DFT results

r2SCAN meta-GGA run on VRu2P (Cmcm) finished: theoretical band gap = 0.00 eV
r²SCAN+rVV10 run on amorphous tantalum zirconium yttrium scandium oxide (Ta0.36Zr0.28Y0.2Sc0.16O2) (remark: a learned potential made the glass) finished: Cahill-Pohl minimum thermal conductivity at 300 K = 0.96 W/(m K), Cahill-Pohl minimum thermal conductivity at high temperature = 1.1 W/(m K), longitudinal speed of sound = 5.19 km/s, transverse speed of sound = 2.71 km/s
PBE0 run on cubic Y2O3 (Ia-3), Ge on Y's site (remark: some electrons of Ge_Y(-2) may be the host's own) finished: transition level above valence band (-1/-2) = 5.54 eV
r2SCAN meta-GGA run on SrNbNiAs2 (I-4m2) finished: reflectance (450 nm) = 38 %, reflectance (550 nm) = 45 %, reflectance (633 nm) = 40 %, reflectance (650 nm) = 39 %
r²SCAN+rVV10 run on VS2 (R3m) finished: mean Bader basin volume (V) = 8.8 Å³, mean Bader basin volume (S) = 22.1 Å³
r²SCAN+D3 run on gamma-TiAl (P4/mmm) finished: net moment = 0.00 μB/atom
r²SCAN+rVV10 run on HgGe3Si4As2 (P-3m1) finished: volume = 23.2 Å³/atom
r2SCAN meta-GGA run on monoclinic HfO2, Sr-N pair (Sr_{Hf}–N_{O}) finished: metastable transition level above valence band (+2/+1) = 1.31 eV, metastable transition level above valence band (-1/-2) = 1.85 eV, metastable transition level above valence band (-2/-3) = 1.85 eV
r²SCAN with spin–orbit coupling run on BaSb2 (P2_1/m) (remark: The undoped crystal's own electrons and holes change the coefficient by 10 μV/K or more up to 10²⁰ per cm³ at 300 K, up to 10²⁰ at 600 K and up to 10²⁰ at 900 K, and the second set's often at heavier doping and lower temperature too. Those values, of which some even have their sign reversed, hang on the overlap, and on giving electrons and holes the same relaxation time. r2SCAN can close a real gap. HSE06 gives these bands no gap) finished: undoped Seebeck coefficient (third, 300 K) = -82 μV/K, undoped Seebeck coefficient (third, 600 K) = -85 μV/K, undoped Seebeck coefficient (third, 900 K) = -60 μV/K
r2SCAN meta-GGA run on PdGeF6 (P-31c) finished: Neel temperature = 9.5 K, mean field temperature = 13 K, Curie Weiss temperature = -11 K, magnon bandwidth = 3.5 meV, fastest magnon speed = 2.1 km/s, slowest magnon speed = 1.0 km/s
r²SCAN+rVV10 run on Ga2Te3 (R-3m) finished: lowest optical phonon at the zone centre (negative if imaginary) = -57.83 cm⁻¹
r²SCAN with HSE06 band edges run on Mg2SiO4 (Cmc21), Si on Mg's site, site 4a at 0 0.36 0.17 (remark: further charges may be stable) finished: emission width at 300 K (hole capture at charge 0) = 0.95 eV
r²SCAN+rVV10 run on Ca4AuBiO (I4mm) finished: volume = 25.0 Å³/atom
RPA@r²SCAN run on BaZrN2 (R-3m) finished: energy of formation = -1.24 eV/atom
r2SCAN meta-GGA run on La5Sc3 (Cmmm) finished: elastic constant (C11) = 40.0 GPa, elastic constant (C12) = 27.6 GPa, elastic constant (C13) = 29.2 GPa, elastic constant (C22) = 47.6 GPa, elastic constant (C23) = 17.2 GPa, elastic constant (C33) = 50.7 GPa
r2SCAN meta-GGA run on MgGa2SiAs4 (I-42m) finished: energy above hull = 14 meV/atom, cohesive energy = 3.37 eV/atom, density = 4.42 g/cm³